r²SCAN predicts that Ti5Ge3C in P63/mcm, hexagonal has a temperature coefficient of resistance (TCR) at 300 K of 0.39 % per K, a resistivity ρ at T = 77 K of 9.5 uOhm cm, an electrical resistivity ρ at 300 K of a 8 nm wire oriented along the most favourable of the three axes of 63 uOhm cm, a 300 K current-weighted mean free path of conduction electrons of 2.8 nm, a Drude momentum relaxation time at 300 K of 9.3 fs and an electronic thermal conductivity from the Wiedemann–Franz law at 300 K of 9.8 W m-1 K-1.

r²SCAN, from the Fermi surface gives G-phase Ni16Zr6Si7 an average unscreened plasma frequency of 1.93 eV.

r²SCAN+rVV10 predicts that C4H4O6Pb in P212121, orthorhombic has a B/G of 1.80, a longitudinal wave velocity of 4.01 km/s, a transverse sound velocity of 2.26 km/s, a v_m of 2.52 km/s, a Debye temperature T_D of 353 K and a minimum lattice thermal conductivity of 1.1 W m-1 K-1.

r²SCAN+U gives Mn6SrO11 in Cmc21, orthorhombic (T = 600 K) a cubic anharmonic force as a percentage of the harmonic force at classical thermal displacements of 20, a % of heat-carrying phonon scattering from 4ph processes of 11 and a Wigner coherence term as a percentage of total κ_L of 38.

r²SCAN+rVV10 gives PaY2Cs2S6 in C2/m, monoclinic an electron effective mass at 20° from [101] of 1.1 m_e, an electron effective mass m_e* along the b direction of 1.3 m_e and an electron effective mass at 8° from [10−1] of 1.4 m_e.

r²SCAN gives Au3V12Si in Pmmm, orthorhombic a vanadium 3d density of states at the Fermi energy per eV per vanadium atom of 1.17, a gold 5d density of states at the Fermi energy per eV per gold atom of 0.19 and a silicon 3p density of states at the Fermi energy per eV per silicon atom of 0.14.

r²SCAN predicts that the (10-13) surface of MnRu3 in P63/mmc has an E_vac − E_F of 4.39 eV.

HSE gives the tin-vacancy pair (Sn_Ga–Va_Zn) in IGZO (InGaZnO4) in P2/m, monoclinic (ordered alloy structure) (remark: the host may rearrange around Sn_Ga–v_Zn(+2); a lower state of Sn_Ga–v_Zn(+2) may be missing) an E(−/2+) - E_VBM of 0.96 eV and an E_CBM - E(−/2+) of 2.02 eV.